We ran PBE0 on GaGd4SbS9 [Aea2] and found that its volume of the unit cell (120 atoms) is 2706 Å³.

When ScSrTlF6 [F-43m] is calculated with r2SCAN0, the volume of the unit cell is 680.8 Å³, the number of formula units Z is 4 and the volume per atom is 18.91 Å³.

We ran PBE on B2 RuTa [Pm-3m] and found that its volume of the unit cell (2 atoms) is 31.98 Å³ and its volume per atom is 15.99 Å³.

When InMn2Rh3 [P4/mmm] is calculated with PET-OMat-S (machine-learned potential), the volume of the unit cell is 90.05 Å³, the number of atoms in the cell is 6 and the volume per atom is 15.01 Å³.

When CuLiSiS3 [Cc] is calculated with r2SCAN+rVV10, the volume of the unit cell (Z = 4) is 432.5 Å³ and the volume per atom is 18.02 Å³.

We ran r2SCAN on MoAlSi [P3212] and found that its volume of the unit cell is 127.4 Å³ and its number of formula units Z is 3.

When OsPt5 [Cmmm] is calculated with HSE06, the volume of the unit cell (12 atoms) is 178.7 Å³.

When Ga8Co9Ge2 [R-3m] is calculated with r2SCAN, the volume of the unit cell (hexagonal axes, Z = 3) is 686.9 Å³ and the volume per atom is 12.05 Å³.

When Zn4HfTi3 [P4/mmm] is calculated with r2SCAN+SOC, the volume of the unit cell (8 atoms) is 126.4 Å³.

When GaCuCl4 [I-4] is calculated with PBEsol, the volume of the unit cell (Z = 2) is 299.5 Å³.

We ran B3LYP on tin selenohypodiphosphate (Sn2P2Se6) [P21/c] (remark: it relaxed far from the starting structure) and found that its volume of the unit cell is 616.2 Å³ and its number of atoms in the cell is 20.

When Zn3BeTe4 [P-43m] is calculated with MACE-MPA-0 (machine-learned potential), the volume of the unit cell (8 atoms) is 223.9 Å³.

We ran MACE-MPA-0+D3(BJ) (machine-learned potential) on NaRbSeO4 [P-3m1] and found that its volume of the unit cell (Z = 2) is 228.5 Å³ and its volume per atom is 16.32 Å³.

We ran PET-OMAD-S (machine-learned potential) on ZrTaN [P4/nmm] and found that its volume of the unit cell is 87.25 Å³ and its number of atoms in the cell is 6.

When Cu2V [Cmcm] is calculated with PBEsol, the volume of the unit cell (12 atoms) is 143.0 Å³.

We ran PBEsol on MnLiKCl6 [P312] and found that its volume of the unit cell is 230.5 Å³ and its number of atoms in the cell is 9.

We ran vdW-DF2 on zinc-blende gallium nitride and found that its volume of the unit cell is 101.3 Å³, its number of atoms in the cell is 8 and its volume per atom is 12.67 Å³.

We ran r2SCAN+rVV10 on LaBr3Cl2O4 [P-1] and found that its volume of the unit cell (Z = 1) is 209.6 Å³.

When Ca2SrO3 [P-3m1] is calculated with SOGGA11, the volume of the unit cell (Z = 1) is 94.29 Å³ and the volume per atom is 15.71 Å³.

When ReSc6O12 [R-3] is calculated with PBEsol, the volume of the unit cell (hexagonal axes) is 636.1 Å³, the number of atoms in the cell is 57 and the volume per atom is 11.16 Å³.

We ran rVV10 on ZrSe2Br2 [P-1] and found that its volume of the unit cell is 282.6 Å³, its number of formula units Z is 2 and its volume per atom is 28.26 Å³.

We ran r2SCAN on Sc5Ge2 [Pmc21] and found that its volume of the unit cell is 611.0 Å³ and its number of formula units Z is 4.

We ran r2SCAN on Pd8SbTe2 [C2/m] and found that its volume of the unit cell (22 atoms) is 381.5 Å³.

We ran r2SCAN+U on gamma-iron oxyhydroxide [Cmcm] and found that its volume of the unit cell (Z = 4) is 140.8 Å³.

When PdLu2BaO5 [P4/mbm] is calculated with PBEsol, the volume of the unit cell is 237.3 Å³, the number of formula units Z is 2 and the volume per atom is 13.18 Å³.

When AlGeSb [R-3m] is calculated with PBEsol, the volume of the unit cell (hexagonal axes, Z = 6) is 493.9 Å³ and the volume per atom is 27.44 Å³.

We ran PBEsol on ZrSrBa5O8 [Immm] and found that its volume of the unit cell (30 atoms) is 592.3 Å³.

We ran r2SCAN on RhSrSi [P213] and found that its volume of the unit cell is 271.0 Å³, its number of atoms in the cell is 12 and its volume per atom is 22.58 Å³.

We ran PBEsol on Fe6LiGe4 [R-3m] and found that its volume of the unit cell (hexagonal axes, 33 atoms) is 407.9 Å³.

When Pt4Sr2Ge3As [P-4m2] is calculated with r2SCAN, the volume of the unit cell is 198.2 Å³ and the number of formula units Z is 1.

We ran r2SCAN on Sn2Mg2PAs3 [Amm2] and found that its volume of the unit cell is 865.8 Å³, its number of formula units Z is 4 and its volume per atom is 27.06 Å³.

When CuSbTe [Pmn21] is calculated with r2SCAN, the volume of the unit cell (Z = 2) is 144.9 Å³.